[r2SCAN+rVV10] C4H12GaNO (P21/c): field gradient Vzz (N) = -9.45 ×10²¹ V/m², field gradient's asymmetry (N) = 0.84, quadrupole coupling size (N) = 4.67 MHz, highest NQR line (N) = 4.48 MHz, field gradient Vzz (Ga) = -18.1 ×10²¹ V/m², field gradient's asymmetry (Ga) = 0.65
[r2SCAN+rVV10] K2OsBr6 (I4/mmm): field gradient Vzz (K) = -0.33 ×10²¹ V/m², field gradient's asymmetry (K) = 0.00, quadrupole coupling size (K) = 0.478 MHz, highest NQR line (K) = 0.239 MHz
[r2SCAN] Au7Zn (Fm-3m): field gradient Vzz (Zn) = 0.00 ×10²¹ V/m²
[r2SCAN] MgPd15Sb4 (P4/mmm): field gradient Vzz (Mg) = 0.32 ×10²¹ V/m², field gradient's asymmetry (Mg) = 0.00, quadrupole coupling size (Mg) = 1.55 MHz, highest NQR line (Mg) = 0.466 MHz
[r2SCAN+U] K4MnMo3O12 (P-1): field gradient Vzz (Mn) = 4.81 ×10²¹ V/m², field gradient's asymmetry (Mn) = 0.78, quadrupole coupling size (Mn) = 38.4 MHz, highest NQR line (Mn) = 10.5 MHz
[r2SCAN+rVV10] Sc2VTe4 (Cm): field gradient Vzz (V) = -0.70 ×10²¹ V/m², field gradient's asymmetry (V) = 0.52, quadrupole coupling size (V) = 0.882 MHz, highest NQR line (V) = 0.184 MHz
[r2SCAN] Sc8CoGa3 (P63mc): field gradient Vzz (Co) = 1.99 ×10²¹ V/m², field gradient's asymmetry (Co) = 0.00, quadrupole coupling size (Co) = 20.2 MHz, highest NQR line (Co) = 4.33 MHz, field gradient Vzz (Ga) = 3.72 ×10²¹ V/m², field gradient's asymmetry (Ga) = 0.47
[r2SCAN] LiCdBO3 (P-1): field gradient Vzz (Li) = 0.10 ×10²¹ V/m², field gradient's asymmetry (Li) = 0.27, quadrupole coupling size (Li) = 0.097 MHz, highest NQR line (Li) = 0.049 MHz, field gradient Vzz (Cd) = 5.00 ×10²¹ V/m², field gradient's asymmetry (Cd) = 0.69
[r2SCAN] Mg2Co5AlB2 (P4/mbm): field gradient Vzz (Mg) = -0.44 ×10²¹ V/m², field gradient's asymmetry (Mg) = 0.13, quadrupole coupling size (Mg) = 2.10 MHz, highest NQR line (Mg) = 0.627 MHz, field gradient Vzz (Al) = 0.53 ×10²¹ V/m², field gradient's asymmetry (Al) = 0.00
[r2SCAN] GdRu2 (P63/mmc): field gradient Vzz (Gd) = -1.30 ×10²¹ V/m², field gradient's asymmetry (Gd) = 0.00, quadrupole coupling size (Gd) = 40.0 MHz, highest NQR line (Gd) = 20.0 MHz
[r2SCAN+rVV10] K2TlCdCl5 (Immm): field gradient Vzz (Cd) = 1.20 ×10²¹ V/m², field gradient's asymmetry (Cd) = 0.60
[r2SCAN] Rb2Na(O2)4 (C2/m): field gradient Vzz (Rb) = 1.58 ×10²¹ V/m², field gradient's asymmetry (Rb) = 0.51, quadrupole coupling size (Rb) = 5.09 MHz, highest NQR line (Rb) = 2.65 MHz, field gradient Vzz (Na) = 0.55 ×10²¹ V/m², field gradient's asymmetry (Na) = 0.62
[r2SCAN] CuGaSnS4 (I-4): field gradient Vzz (Cu) = 1.38 ×10²¹ V/m², field gradient's asymmetry (Cu) = 0.00, quadrupole coupling size (Cu) = 7.33 MHz, highest NQR line (Cu) = 3.66 MHz, field gradient Vzz (Ga) = 0.097 ×10²¹ V/m², field gradient's asymmetry (Ga) = 0.00
[r2SCAN] CsTl2AlF6 (R-3m): field gradient Vzz (Al) = 0.29 ×10²¹ V/m², field gradient's asymmetry (Al) = 0.00, quadrupole coupling size (Al) = 1.03 MHz, highest NQR line (Al) = 0.309 MHz, field gradient Vzz (F) = 5.02 ×10²¹ V/m², field gradient's asymmetry (F) = 0.06
[r2SCAN] CaMg2(SO4)3 (P63/m): field gradient Vzz (Ca) = -5.33 ×10²¹ V/m², field gradient's asymmetry (Ca) = 0.00, quadrupole coupling size (Ca) = 5.26 MHz, highest NQR line (Ca) = 1.13 MHz, field gradient Vzz (Mg) = 0.038 ×10²¹ V/m², field gradient's asymmetry (Mg) = 0.00
[r2SCAN] LaHfIr2Zn (I-4m2): field gradient Vzz (Zn) = 0.17 ×10²¹ V/m², field gradient's asymmetry (Zn) = 0.00, quadrupole coupling size (Zn) = 0.502 MHz, highest NQR line (Zn) = 0.151 MHz
[r2SCAN+rVV10] KTl2TaSe4 (I-42m): field gradient Vzz (Ta) = 8.06 ×10²¹ V/m², field gradient's asymmetry (Ta) = 0.00, quadrupole coupling size (Ta) = 618 MHz, highest NQR line (Ta) = 132 MHz, field gradient Vzz (Se) = -5.41 ×10²¹ V/m², field gradient's asymmetry (Se) = 0.81
[r2SCAN+rVV10] Cs3Rb(O2)4 (I-42m): field gradient Vzz (Rb) = 0.053 ×10²¹ V/m², field gradient's asymmetry (Rb) = 0.00, quadrupole coupling size (Rb) = 0.170 MHz, highest NQR line (Rb) = 0.085 MHz
[r2SCAN] La5Mg4Zn (P4/mmm): field gradient Vzz (Zn) = -0.23 ×10²¹ V/m², field gradient's asymmetry (Zn) = 0.00, quadrupole coupling size (Zn) = 0.687 MHz, highest NQR line (Zn) = 0.206 MHz
[r2SCAN] Y5RuAg2 (Pbam): field gradient Vzz (Ru) = 14.4 ×10²¹ V/m², field gradient's asymmetry (Ru) = 0.97, quadrupole coupling size (Ru) = 160 MHz, highest NQR line (Ru) = 42.5 MHz, field gradient Vzz (Ag) = -8.40 ×10²¹ V/m², field gradient's asymmetry (Ag) = 0.82
[r2SCAN] VNi5Zn4 (P4/mmm): field gradient Vzz (V) = 1.52 ×10²¹ V/m², field gradient's asymmetry (V) = 0.00, quadrupole coupling size (V) = 1.92 MHz, highest NQR line (V) = 0.411 MHz
[r2SCAN] MgSc2S3 (Pnma): field gradient Vzz (Mg) = 0.08 ×10²¹ V/m², field gradient's asymmetry (Mg) = 0.81, quadrupole coupling size (Mg) = 0.363 MHz, highest NQR line (Mg) = 0.099 MHz
[r2SCAN] KZnIn6 (P4/mmm): field gradient Vzz (K) = 0.26 ×10²¹ V/m², field gradient's asymmetry (K) = 0.00, quadrupole coupling size (K) = 0.376 MHz, highest NQR line (K) = 0.188 MHz, field gradient Vzz (Zn) = 0.09 ×10²¹ V/m², field gradient's asymmetry (Zn) = 0.00
[r2SCAN+rVV10] CsNa3I4 (Cmmm): field gradient Vzz (Cs) = 3.82 ×10²¹ V/m², field gradient's asymmetry (Cs) = 0.68, quadrupole coupling size (Cs) = 0.317 MHz, highest NQR line (Cs) = 0.065 MHz
[r2SCAN] Ca2Ag6Ga3 (P-62m): field gradient Vzz (Ca) = 0.30 ×10²¹ V/m², field gradient's asymmetry (Ca) = 0.00, quadrupole coupling size (Ca) = 0.300 MHz, highest NQR line (Ca) = 0.064 MHz, field gradient Vzz (Ga) = 4.99 ×10²¹ V/m², field gradient's asymmetry (Ga) = 0.17
[r2SCAN+rVV10] Ba4PuS6 (R-3c): field gradient Vzz (S) = 0.72 ×10²¹ V/m², field gradient's asymmetry (S) = 0.88, quadrupole coupling size (S) = 1.21 MHz, highest NQR line (S) = 0.681 MHz
[r2SCAN+rVV10] NaTlHgCl4 (P21/m): field gradient Vzz (Na) = -0.68 ×10²¹ V/m², field gradient's asymmetry (Na) = 0.03, quadrupole coupling size (Na) = 1.71 MHz, highest NQR line (Na) = 0.856 MHz, field gradient Vzz (Tl) = -7.89 ×10²¹ V/m², field gradient's asymmetry (Tl) = 0.68
[r2SCAN+rVV10] Ba5YS6 (C2/m): field gradient Vzz (Y) = 0.23 ×10²¹ V/m², field gradient's asymmetry (Y) = 0.17
[r2SCAN] La4NiGa3 (Pmm2): field gradient Vzz (Ni) = -5.63 ×10²¹ V/m², field gradient's asymmetry (Ni) = 0.91, quadrupole coupling size (Ni) = 22.0 MHz, highest NQR line (Ni) = 12.5 MHz
[r2SCAN+rVV10] Fr2KSbBr6 (Fm-3m): field gradient Vzz (Fr) = 0.00 ×10²¹ V/m², field gradient Vzz (K) = 0.00 ×10²¹ V/m², field gradient Vzz (Sb) = 0.00 ×10²¹ V/m², field gradient Vzz (Br) = 21.3 ×10²¹ V/m², field gradient's asymmetry (Br) = 0.00, quadrupole coupling size (Br) = 159 MHz
[r2SCAN] Mg3CoAl3Si2 (P-62m): field gradient Vzz (Si) = 2.26 ×10²¹ V/m², field gradient's asymmetry (Si) = 0.00
[r2SCAN] MgZr7 (Fm-3m): field gradient Vzz (Mg) = 0.00 ×10²¹ V/m²